With HSE, we obtain for gadolinium at the cadmium position (GdCd) in wurtzite CdSe (P6₃mc) (remark: further charges may be stable; 4f levels left out) a transition level above valence band (+1/0) of 1.57 eV and a transition level below conduction band (+1/0) of 0.02 eV.
With r²SCAN, we obtain for Sc8C3O4N (R-3m) a shear modulus of 135 GPa, a Young's modulus of 325 GPa, a Poisson ratio of 0.20, a density of 4.19 g/cm³, a hydrostatic bulk modulus of 181 GPa and a universal anisotropy index of 0.05.
Calculations on HfRhAg₂O₅ (C2/m) with r²SCAN yield a volume of 15.2 Å³ per atom.
With r²SCAN, we obtain for RhSc₆Te₂ (P6̄2m) a resistivity times mean free path along worst axis of 45.9 ×10⁻¹⁶ Ω m² and a spin polarisation of current of 17 %.
With r²SCAN, we obtain for double perovskite MnCoY₂O₆ a density of 5.91 g/cm³, an energy above competing phases of -10 meV/atom and a cohesive energy of 6.16 eV/atom.
With r²SCAN, we obtain for ordered Rb₀.₈Cs₀.₂H (R3̄m) a volume of 28.1 Å³ per atom.
With r²SCAN, we obtain for Pt₄Fe₃V (Pmma) a states at the Fermi level of 0.59 per eV per atom.
Calculations on Zr₄SiAs (P4/mcc) with r²SCAN yield an electrons per atom (filled shells, Zr 4d) of 3.1, a band centre from the Fermi level (filled shells, Zr 4d) of -1.76 eV, an electrons per atom (filled shells, Si 3p) of 3.0, a band centre from the Fermi level (filled shells, Si 3p) of -3.12 eV, an electrons per atom (filled shells, As 4s) of 1.5 and a band centre from the Fermi level (filled shells, As 4s) of -12.13 eV.